DFT results

According to r²SCAN, C1 Ge1 Mg1 Sc2 (space group P4/mmm) has a formation energy relative to the convex hull of 0.0 meV atom⁻¹, a cohesive energy per atom of 4.91 eV/atom, a density of states at the Fermi level of 0.08 per eV per atom, a band value of the electronic specific heat coefficient of 0.95 mJ/(mol K²) and a density ρ of 3.90 g/cm^3.
According to a learned potential, harmonic, on a structure that the potential relaxed and DFT didn't, TaGa2Ge2 (space group Pmma) has an upper edge divided by lower edge of the lowest-frequency gap in the phonon spectrum computed with a machine-learning force field (1 without a gap) of 1, a MLIP zero-point energy E_ZPE of 31.1 meV atom⁻¹ and a vibrational contribution to the entropy at T = 298 K (ML potential) of 170.5 J/(mol K).
At the r²SCAN level, Mn1 Si3 Ti2 (space group P6_3/mmc) shows a formation energy relative to the convex hull of 88 meV atom⁻¹, a cohesive energy per atom of 5.00 eV/atom, a density of states at the Fermi level of 0.60 per eV per atom, a band value of the electronic specific heat coefficient of 8.46 mJ/(mol K²) and a density ρ of 4.98 g/cm^3.
In experiments on FeCO3 (siderite, R-3c), the standard entropy is 93 J/(mol K) (298 K). According to r²SCAN+U, FeCO3 (ferrous carbonate) (space group C2/c) has a vib. entropy (50 K) of 3.5 J/(mol K), a vib. entropy (100 K) of 18.0 J/(mol K), a vib. entropy (200 K) of 51.5 J/(mol K), a vib. entropy (298 K) of 79.5 J/(mol K), a vib. entropy (600 K) of 143.5 J/(mol K) and a vib. entropy (1000 K) of 199.5 J/(mol K).